Calculations on AlSiAsSe (No. 156) with r2SCAN+rVV10 yield an arsenic electric field gradient (Vzz) of -10.7 ×10²¹ V/m², an As quadrupolar asymmetry parameter ηQ of 0.00, a magnitude of e²qQ/h at the As site of 80.1 MHz, a highest nuclear quadrupole resonance frequency of arsenic of 40.0 MHz, a selenium electric field gradient (Vzz) of -7.22 ×10²¹ V/m² and a Se quadrupolar asymmetry parameter ηQ of 0.00.

With r2SCAN+D3(BJ), we obtain for PtZr2S3Se3 (R3) a D_calc of 5.702 g/cc, an average distance from each atom to its closest neighbor of 2.500 Å, a cell parameter a of 6.276 Å, a lattice constant c of 18.20 Å and an average Pt-site bond length (6 nearest neighbors) of 2.495 Å.

With r²SCAN, we obtain for Sr₂Cu₂ZnO₂Se₂ (No. 139) an ε∞ of 6.51, an ionic dielectric constant of 10.7, a real part of the refractive index of 2.55, a birefringence Δn of 0.058, an optical reflectivity at photon energies below Eg of 0.191 and a clamped-ion polarisability of 23.4 Å³ per formula unit.

With r²SCAN, we obtain for CuNbO₃F (No. 2) an elongation of the Wulff shape of 1.43, a flatness of the crystal's equilibrium form of 1.233, a largest {hkl} Wulff area fraction of 31 %, an area-weighted mean surface energy from the Wulff construction of 0.70 J/m², an energy of formation for a particle 5 nanometres in size of -2.220 eV per atom and a particle sphericity from the Wulff construction of 0.87.

Calculations on TaRu(101)/rhombohedral lanthanum aluminate (112̄0) with r2SCAN+rVV10 yield a minimum distance across the interface d_min of 1.97 Å and an interface dipole potential of 1.26 eV.

Calculations on NaInGe2Cl8 (P-1) with r2SCAN+rVV10 yield a ⟨V_Bader⟩(Na) of 9.5 Å^3, a ⟨V_Bader⟩(In) of 13.8 Å^3, a ⟨V_Bader⟩(Ge) of 19.4 Å^3 and a ⟨V_Bader⟩(Cl) of 31.5 Å^3.

With r²SCAN, we obtain for Ca₂Ag₁₇ (No. 166) a PDOS(EF) of calcium 3d orbitals per eV per atom of Ca of 0.29 and a PDOS(EF) of silver 4d orbitals per eV per atom of Ag of 0.034.

Calculations on ScCoH3 (Cmcm) with r²SCAN yield a magnetic moment per atom of 0.0 Bohr magnetons per atom.

Calculations on Sc₂Se₅O₁₃ (No. 2) with r2SCAN+rVV10 yield an effective mass mn* for electrons 16° away from [111] of 3.5 m_e, an effective mass mn* for electrons 15° away from [011̄] of 4.7 m_e and an effective mass mn* for electrons 14° away from [11̄0] of 6.5 m_e.

With r²SCAN, we obtain for MnPd2In (Fm-3m) (+1.5% biaxial strain in the (001) plane, other dimensions held) a wavenumber of the lowest-lying optical phonon at the Brillouin zone centre (negative if imaginary) of 99.32 cm-1.

Calculations on TaNiIrAl (No. 216) with r2SCAN with spin–orbit coupling yield a Ta orbital moment for magnetization along the a axis of -0.013 μ_B, a Ni orbital moment for magnetization along the a axis of 0.051 μ_B and an Ir orbital moment for magnetization along the a axis of 0.006 μ_B.

Calculations on Cd-site Y in rock-salt CdSe (1 in 16) with r²SCAN (remark: doubtful: it includes the strain energy of another functional's geometry) yield a substitution energy E_sub of -3.9 eV.

Calculations on Ba₂NdMoO₆ (No. 2) with r2SCAN+U shifted to the HSE06 gap yield a RI at 589 nm (vibration direction 52° from b) of 2.26, a n(589 nm) at 19° from c of 2.27 and an index of refraction at 28° to the a-axis for a wavelength of 589 nm of 2.32.

Calculations on Nd₂O₂S (No. 164) with r²SCAN yield a ⟨V_Bader⟩(Nd) of 17.5 Å^3, a ⟨V_Bader⟩(O) of 15.0 Å^3 and a ⟨V_Bader⟩(S) of 28.4 Å^3.

With r²SCAN, we obtain for Pd₃Bi₂S₂ (No. 12) a 4d-projected electron count per Pd site in the occupied bands of 9.1, a DOS-weighted average of E − EF over occupied Pd 4d states of -3.62 eV, a 6s-projected electron count per Bi site in the occupied bands of 1.9, a DOS-weighted average of E − EF over occupied Bi 6s states of -11.31 eV, a 6p-projected electron count per Bi site in the occupied bands of 2.8 and a DOS-weighted average of E − EF over occupied Bi 6p states of -3.52 eV.

With r²SCAN, we obtain for NiCu (Cm) a ΔEf of 0.1 eV per atom.

Calculations on LiMnInCl₆ (No. 102) with r2SCAN+U yield an electron density-of-states effective mass of 0.73 m_e, an effective density of states at the conduction band edge at room temperature of 1.6e+19 cm^-3, an energy separation to the next conduction band of the same spin of 0.11 eV, a mh* of 16 m_e, a hole DOS effective mass of 14 m_e and a valence-band effective DOS at room temperature of 1.3e+21 cm^-3.

Calculations on GeNbTe₆ (No. 12) with HSE yield a calculated band gap of 0.0 eV.

With r²SCAN, we obtain for a neutral vacancy on the vanadium sublattice in V₂Ru₃Zn (No. 123) (V-rich) an energy of formation with atoms fixed at their unrelaxed positions of 2.91 eV.

Calculations on wolframite-type NiMoO₄ (-2% biaxial strain in the (001) plane) with r2SCAN+rVV10 (remark: not the ground state) yield a magnetic moment per atom of 0.3 Bohr magnetons per atom.

With r2SCAN+rVV10, we obtain for C₁₇H₁₃BF₄N₂O₃ (No. 2) a boron electric field gradient (Vzz) of 0.144 ×10²¹ V/m², a B quadrupolar asymmetry parameter ηQ of 0.98, a magnitude of e²qQ/h at the B site of 0.141 MHz and a highest nuclear quadrupole resonance frequency of boron of 0.081 MHz.

With r2SCAN+rVV10, we obtain for SrMgAsBr (R-3m) a bromine electric field gradient (Vzz) of -0.87 ×10²¹ V/m², a Br quadrupolar asymmetry parameter ηQ of 0.00, a magnitude of e²qQ/h at the Br site of 6.49 MHz and a highest nuclear quadrupole resonance frequency of bromine of 3.25 MHz.

Calculations on Ra₂ScWO₆ (No. 166) with HSE yield a largest unsigned sphere-projected magnetic moment among tungsten sites of 0.42 μ_B.

Calculations on YAuSe₂ (No. 31) with r2SCAN+rVV10 and r2SCAN yield an elastic stiffness constant C44 of 35.6 GPa, an elastic stiffness constant C55 of 12.6 GPa and an elastic stiffness constant C66 of 30.5 GPa.

With r²SCAN, we obtain for Sc₃Pt₃Zn (No. 63) a R at λ = 450 nm of 40 %, a R at λ = 550 nm of 51 %, a R at λ = 633 nm of 57 % and a R at λ = 650 nm of 58 %.

With r2SCAN+rVV10, we obtain for Ba₂IrZnN (No. 123) a g(EF) of 0.44 per eV per atom.

Calculations on Ba₂In₅P₅ (No. 62) with r2SCAN+rVV10 yield a first-order pressure coefficient of the electronic gap of -6.2 meV/GPa, a calculated change in band gap per unit volumetric strain of 0.33 eV, a calculated aV (lowest direct gap) of 0.33 eV and a bulk modulus of 52.6 GPa.

Calculations on Y₅PtBi₂ (No. 62) with r2SCAN+rVV10 yield a rigidity modulus of 35.5 GPa, a Young's modulus E of 89.9 GPa, a Poisson ratio (ν) of 0.27, a D_calc of 7.83 g/cc, a bulk modulus of 63.5 GPa and a Ranganathan–Ostoja-Starzewski anisotropy index of 0.40.

Calculations on C₁₆H₁₂MnN₂O₄ (No. 2) with r2SCAN+rVV10 yield a rigidity modulus of 11.3 GPa, a Young's modulus E of 30.0 GPa, a Poisson ratio (ν) of 0.32, a D_calc of 1.78 g/cc, a bulk modulus of 20.1 GPa and a Ranganathan–Ostoja-Starzewski anisotropy index of 7.4.

Calculations on V5Au (Cmmm) with PET-MAD-S 1.6 (machine-learned potential) yield a G_VRH of 63.25 GPa, a polycrystalline Young's modulus (Hill) of 169.1 GPa, a νH of 0.337, a polycrystalline longitudinal sound velocity of 5.343 km s⁻¹, a polycrystalline transverse sound velocity of 2.651 km s⁻¹ and a Debye temperature (elastic) of 368.5 K.

With r²SCAN, we obtain for La₂MnAgAs₂O₂ (No. 115) (remark: metallic, and in good metals electrons carry most of the heat) a bulk-to-shear modulus ratio of 2.09, a vl of 4.31 km s⁻¹, a transverse sound velocity of 2.33 km s⁻¹, a Debye velocity of 2.60 km s⁻¹, a T_Debye of 287 K and a κ_min of 0.69 W m⁻¹ K⁻¹.

With r2SCAN+U, we obtain for Cs2NpV3F12 (C2/m) a saturation magnetic polarisation Js of 0.46 T and a spin polarization at the Fermi level of 100 %.